Calculated properties

According to r2SCAN, the 197Au Mössbauer spectrum of TiCuAuGa (F-43m) has a quadrupole splitting (Au) of 0.00 mm/s.

According to r2SCAN, the 197Au Mössbauer spectrum of TbCu4Au (F-43m) has a quadrupole splitting (Au) of 0.00 mm/s.